Simulation summary

At the DFT (PBEsol) level, Ti5Ta [P6/mmm] shows a total spin moment per formula unit of 0.00 μB. According to r2SCAN meta-GGA, Li3CuGa4Si8O24 [P1] has a net magnetic moment of 0.00 μB per formula unit. At the mBJ level, Cu2MgZnP4O14 [C2] (remark: another spin order may be lower) shows a net moment per formula unit of 2.00 μB. According to r2SCAN meta-GGA, LiCr2O4 [C2/m] (remark: the magnetic order is undecided) has a magnetic moment of 5.00 μB per formula unit. According to r2SCAN meta-GGA, YIn3O3 [P3m1] has a magnetic moment per formula unit of 0.00 μB. At the SCAN+rVV10 level, Hf2TiAl [Fm-3m] (remark: another spin order may be lower) shows a net magnetic moment of 2.34 μB per formula unit. At the WC level, EuLa2Ga3 [P4/mmm] (remark: another spin order may be lower) shows a total magnetic moment of 6.81 μB per formula unit. According to r2SCAN meta-GGA, UNCl [P4/nmm] (remark: other calculations of this phase find no net moment) has a net magnetic moment of 2.00 μB per formula unit.